DFT results

1. SrMg2InGe in I4mm, (100) surface, 4.5 Å film: r2SCAN+SOC DOS within ~0.2 eV of EF 0.532 states/eV per atom
2. Ti2Ir3In intermetallic in P4/mmm, #123: r2SCAN shear modulus of elasticity 89.8 GPa, elastic modulus 236 GPa, Poisson's ratio 0.31, volumetric mass density 14 g/cc, bulk modulus B 212 GPa, AU 0.21
3. sodium antimony hexafluoride in R-3, #148: PBE0@PBE calculated energy band gap 8.54 eV
4. yttrium scandium nitride Y5ScN6 in C2/m, #12, O(N), Wyckoff 8j, x = 0.24, y = 0.34, z = 0.75: HSE06 (+/0) donor level above the valence band 1.07 eV, (+/0) donor level below the conduction band 0.00 eV
5. LiTbSe2 in R-3m, (10-10) surface, 4.7 Å film: PBEsol largest single-site spin moment (m_max) 5.913 μB
6. CrCmOTe2 in C2/m, #12: HSE06 calculated energy band gap 0.00 eV
7. silver chloride AgCl3 in R-3m, #166: r2SCAN+rVV10 Vzz at the Ag nucleus -0.83 ×10²¹ V/m², EFG asymmetry parameter η at the Ag site 0.00
8. strontium gallium selenide SrGa4Se7 in Pmn21, #31, (010) facet: r2SCAN+rVV10 surface energy σ 0.60 J/m2
9. Eu3Ga2P4 in C2/c: r2SCAN per-atom electron population of the occupied Eu(5d) states 1.4, per-atom electron population of the occupied Eu(4f) states 6.9, Eu 4f-band center vs. EF (occupied states) -0.41 eV, per-atom electron population of the occupied Ga(4s) states 1.0, Ga 4s-band center vs. EF (occupied states) -8.32 eV, per-atom electron population of the occupied Ga(4p) states 1.8
10. yttrium manganese fluoride YMnF5 in C2/c, #15: HSE06 calculated energy band gap 5.51 eV
11. AuInGa2O6 in C2/m: r2SCAN formation energy from the elements -1.49 eV atom⁻¹
12. tristrontium dibismuthide in R-3, #148, valence-band holes: r2SCAN+SOC (remark: The undoped crystal's own electrons and holes change the coefficient by 10 μV/K or more up to 10¹⁸ per cm³ at 300 K, up to 10¹⁹ at 600 K and up to 10¹⁹ at 900 K, and the second set's often at heavier doping and lower temperature too. Those values hang on the gap, and on giving electrons and holes the same relaxation time. r2SCAN usually makes a gap too narrow. HSE06 gives these bands a gap of 0.25 eV) absolute Seebeck coefficient S(T = 300 K) at doping level N = 1e+18 cm⁻³ 334 μV/K, absolute Seebeck coefficient S(T = 300 K) at doping level N = 1e+19 cm⁻³ 178 μV/K, absolute Seebeck coefficient S(T = 300 K) at doping level N = 1e+20 cm⁻³ 45 μV/K